Calculations on Sr2CuCl6 [P21/c, no. 14] with HSE06 hybrid DFT yield a sizes of the largest moments within atomic spheres (Cu) of 0.67 μB.

Calculations on La4Ni3FeO12 [P-1, no. 2] with HSE06 hybrid DFT yield a sizes of the largest moments within atomic spheres (Fe) of 3.71 μB and a sizes of the largest moments within atomic spheres (Ni) of 1.35 μB.

With HSE06 hybrid DFT, we obtain for Cs2AgRuCl6 [P-3m1] a sizes of the largest moments within atomic spheres (Ru) of 0.78 μB.

With HSE06 hybrid DFT, we obtain for BaLaFeO4 [Pnma, no. 62] a sizes of the largest moments within atomic spheres (Fe) of 3.79 μB and a sizes of the largest moments within atomic spheres (O) of 0.20 μB.

With HSE06 hybrid DFT, we obtain for YScCr2O6 [R3, no. 146] a sizes of the largest moments within atomic spheres (Cr) of 2.44 μB.

Calculations on ZnNi2O4 [P1, no. 1] with HSE06 hybrid DFT yield a sizes of the largest moments within atomic spheres (Ni) of 1.69 μB and a sizes of the largest moments within atomic spheres (O) of 0.16 μB.

Calculations on C6H6Cl2CuN4 [P21, no. 4] with HSE06 hybrid DFT yield a sizes of the largest moments within atomic spheres (Cu) of 0.70 μB.

Calculations on Ag2CdMnBr6 [R3, no. 146] with HSE06 hybrid DFT yield a sizes of the largest moments within atomic spheres (Mn) of 4.55 μB.

Calculations on SrZnVF6 [P312, no. 149] with HSE06 hybrid DFT yield a sizes of the largest moments within atomic spheres (V) of 2.29 μB.

Calculations on InCr2F6 [C2, no. 5] with HSE06 hybrid DFT yield a sizes of the largest moments within atomic spheres (Cr) of 3.16 μB.

With HSE06 hybrid DFT, we obtain for Li2CdCoF6 [R3, no. 146] a sizes of the largest moments within atomic spheres (Co) of 2.65 μB.

With HSE06 hybrid DFT, we obtain for NaTl2CeI6 [R3, no. 146] a sizes of the largest moments within atomic spheres (Ce) of 1.01 μB.

With HSE06 hybrid DFT, we obtain for Sr7CaIr2O12 [R32] a sizes of the largest moments within atomic spheres (Ir) of 0.51 μB.

Calculations on Na(BF4)2 [C2/m, no. 12] with HSE06 hybrid DFT yield a sizes of the largest moments within atomic spheres (F) of 0.41 μB.

With HSE06 hybrid DFT, we obtain for AgCoCl4 [P2/c] a sizes of the largest moments within atomic spheres (Co) of 2.69 μB, a sizes of the largest moments within atomic spheres (Ag) of 0.41 μB and a sizes of the largest moments within atomic spheres (Cl) of 0.18 μB.

With HSE06 hybrid DFT, we obtain for C6H13Cl2Fe2NO11 [Cc, no. 9] a sizes of the largest moments within atomic spheres (Fe) of 3.97 μB and a sizes of the largest moments within atomic spheres (Cl) of 0.13 μB.

Calculations on CuCoIrO6 [P31c, no. 159] with HSE06 hybrid DFT yield a sizes of the largest moments within atomic spheres (Cu) of 0.95 μB, a sizes of the largest moments within atomic spheres (Ir) of 0.90 μB and a sizes of the largest moments within atomic spheres (O) of 0.41 μB.

Calculations on Ag2MgSbSe4 [I-4] with HSE06 hybrid DFT yield a sizes of the largest moments within atomic spheres (Se) of 0.14 μB.

Calculations on MnSn2I6 [P-31m, no. 162] with HSE06 hybrid DFT yield a sizes of the largest moments within atomic spheres (Mn) of 4.64 μB.

With HSE06 hybrid DFT, we obtain for Rb3MnBr5 [I4/mcm, no. 140] a sizes of the largest moments within atomic spheres (Mn) of 4.40 μB.

With HSE06 hybrid DFT, we obtain for CsTi3Si2O(PO4)6 [C2/c] a sizes of the largest moments within atomic spheres (Ti) of 0.72 μB.

Calculations on Fr2KCrCl6 [Fm-3m] with HSE06 hybrid DFT yield a sizes of the largest moments within atomic spheres (Cr) of 2.76 μB.

Calculations on V2Si2O7 [Fd-3m, no. 227] with HSE06 hybrid DFT yield a sizes of the largest moments within atomic spheres (V) of 1.58 μB.

With HSE06 hybrid DFT, we obtain for K2CuP4O12 [Cc, no. 9] a sizes of the largest moments within atomic spheres (Cu) of 0.81 μB.

Calculations on Li4Mn(BO3)2 [Pnnm, no. 58] with HSE06 hybrid DFT yield a sizes of the largest moments within atomic spheres (Mn) of 4.32 μB.

Calculations on BaFe2O4 [Cmc21, no. 36] with HSE06 hybrid DFT yield a sizes of the largest moments within atomic spheres (Fe) of 3.72 μB. In the lab, it shows an ordered moment of 4.58 μB (for Fe).

With HSE06 hybrid DFT, we obtain for TlAg6F12 [R-3, no. 148] a sizes of the largest moments within atomic spheres (Ag) of 0.33 μB and a sizes of the largest moments within atomic spheres (F) of 0.13 μB.

With HSE06 hybrid DFT, we obtain for NiH2F6 [C2/c, no. 15] a sizes of the largest moments within atomic spheres (Ni) of 1.77 μB.

With HSE06 hybrid DFT, we obtain for CaLa2Cu2O7 [I4/mmm, no. 139] a sizes of the largest moments within atomic spheres (Cu) of 0.96 μB.

Calculations on CmVO3 [Pnma, no. 62] with HSE06 hybrid DFT yield a sizes of the largest moments within atomic spheres (Cm) of 6.40 μB and a sizes of the largest moments within atomic spheres (V) of 1.51 μB.

Calculations on Na3CdIn2O6 [C2/m] with HSE06 hybrid DFT yield a sizes of the largest moments within atomic spheres (O) of 0.23 μB and a sizes of the largest moments within atomic spheres (Cd) of 0.11 μB.

Calculations on KZrVF7 [Pnna, no. 52] with HSE06 hybrid DFT yield a sizes of the largest moments within atomic spheres (V) of 2.29 μB.